Simulation summary

We ran DFT-PBEsol on Sr2AuN(11-20) surface [R3m] (7.6 Å slab) and found that its surface formation energy is 0.62 J m⁻².

We ran DFT-r2SCAN on the (102) surface of TiPd2Al3 [P4/mmm] and found that its surface formation energy is 1.67 J m⁻².

We ran r2SCAN+U on a (101) slab of La$_2$CuNiO$_5$ [C2/c] and found that its surface formation energy is 1.01 J m⁻².

When a (101) slab of Ti$_2$GeH [I4/mcm] is calculated with DFT-r2SCAN, the surface formation energy is 1.88 J m⁻².